Simulation summary

We ran DFT (r2SCAN) on tetragonal HfZr2Pd in P4/nmm, No. 129 and found that its electron velocity at the Fermi level is 3.55 10⁵ m/s.